Simulation summary

monoclinic InPd$_2$Ge in P2$_1$/m | DFT (r2SCAN) | atomic volume 18 A^3/atom
monoclinic Au$_4$SrGe$_2$ in C2/m | DFT (r2SCAN) | density of states at the Fermi level 0.20 per eV per atom
rhombohedral Am$_6$YO$_{12}$ in R$\bar{3}$ | DFT (r2SCAN) | D(E$_F$) with spin-orbit interaction 0.65 per eV per atom
BiInTe in Pnma, electrons | r2SCAN + SOC (remark: The undoped crystal's own electrons and holes change the coefficient by 10 μV/K or more up to 10¹⁹ per cm³ at 600 K and up to 10¹⁹ at 900 K, and the second set's often at heavier doping and lower temperature too. Those values hang on the gap, and on giving electrons and holes the same relaxation time. r2SCAN usually makes a gap too narrow. HSE06 gives these bands a gap of 0.37 eV) | peak τ-scaled power factor σS²/τ at 300 K under the constraint abs(S) ≥ 100 μV K⁻¹ 5.7 ×10¹⁰ W/(m K² s) | peak τ-scaled power factor σS²/τ at 600 K under the constraint abs(S) ≥ 100 μV K⁻¹ 24 ×10¹⁰ W/(m K² s)
C18H15ClN2O2S in P-1 | r2SCAN+rVV10 | mean atoms-in-molecules (AIM) basin volume for C 10.1 Å³ | mean atoms-in-molecules (AIM) basin volume for H 6.4 Å³ | mean atoms-in-molecules (AIM) basin volume for O 18.9 Å³ | mean atoms-in-molecules (AIM) basin volume for N 16.0 Å³ | mean atoms-in-molecules (AIM) basin volume for S 6.8 Å³ | mean atoms-in-molecules (AIM) basin volume for Cl 33.2 Å³
tetragonal Co$_3$GeAl$_2$ in P4/mmm | PET-OMat-S (machine-learned potential) | atomic volume 12 A^3/atom
trigonal SnCdF$_6$ in P312 | vdW-DF2 | formation enthalpy -2.5 eV/atom
LiY3Rh2 in P-3m1 | DFT (r2SCAN) | Li-site V$_{zz}$ -0.04 ×10²¹ V/m²